{"formula": "tetragonal Al4PtNi3", "sg": "P4/mmm", "xc": "DFT-r2SCAN", "mean interband ε2 from 800 to 2500 nm": 14}
{"formula": "orthorhombic SnIn2PdIr2Y3", "sg": "Amm2", "xc": "DFT-r2SCAN", "mean interband ε2 from 800 to 2500 nm": 28}
{"formula": "monoclinic CuCaGe3", "sg": "P2/m", "xc": "DFT-r2SCAN", "mean interband ε2 from 800 to 2500 nm": 32}
{"formula": "orthorhombic Sn2RuLa", "sg": "Cmcm", "xc": "DFT-r2SCAN", "mean interband ε2 from 800 to 2500 nm": 26}
{"formula": "tetragonal GaFe6Ge", "sg": "P4/mmm", "xc": "DFT-r2SCAN", "mean interband ε2 from 800 to 2500 nm": 23}
{"formula": "tetragonal In2PdTi", "sg": "P4/mmm", "xc": "DFT-r2SCAN", "mean interband ε2 from 800 to 2500 nm": 34}
{"formula": "tetragonal Ga3NiY", "sg": "I-4m2", "xc": "DFT-r2SCAN", "mean interband ε2 from 800 to 2500 nm": 25}
{"formula": "hexagonal SnZr4SbN2", "sg": "P-6m2", "xc": "DFT-r2SCAN", "mean interband ε2 from 800 to 2500 nm": 35}
{"formula": "YbAgGa2", "sg": "Pnma", "xc": "DFT-r2SCAN", "mean interband ε2 from 800 to 2500 nm": 30}
{"formula": "tetragonal Pd5YCaGe2", "sg": "P4/mmm", "xc": "DFT-r2SCAN", "mean interband ε2 from 800 to 2500 nm": 33}
{"formula": "Ba4GaI2Br", "sg": "P2/m", "xc": "r2SCAN+rVV10", "mean interband ε2 from 800 to 2500 nm": 12}
{"formula": "tetragonal SnCuOS", "sg": "P4/nmm", "xc": "r2SCAN+rVV10", "mean interband ε2 from 800 to 2500 nm": 4.6}